Simulation summary

compound & symmetry & method & first-shell Ag bond distance (max.) [Å] \\
\hline
Ag2O3 & Fdd2 & HSE06 & 2.042 \\